Computed values

Formula, Symmetry, Functional, Remark, Result
calcium ferrate(IV), "R-3c, #167", r2SCAN+U, -, net moment per formula unit 4.0 μB
CsTa2V4Sb6, C2/m, r2SCAN+rVV10, -, total magnetic moment per formula unit 0.00 Bohr magnetons
KLuS2, R-3m, r2SCAN+rVV10, -, total magnetic moment 0.00 μB per formula unit
Cs2NpBr5Cl, I4mm, r2SCAN+U, -, net magnetic moment 0.00 μB per formula unit
Zn₃Pt₆CoNi₂, "C2/m, #12", GAM, doubtful; another spin order may be lower, total magnetic moment 4.6 μB/formula unit
TiPt₂CoGe₂, "P-6m2, #187", HSE06 hybrid DFT, another spin order may be lower, total magnetic moment 2.15 μB per formula unit
K₂Li₃YO₄, "P-1, #2", r2SCAN+rVV10, -, magnetic moment 0.00 μB/formula unit
AgCu₂AsTe₄, "I-42m, #121", r2SCAN+rVV10, -, net moment 0.00 μB/formula unit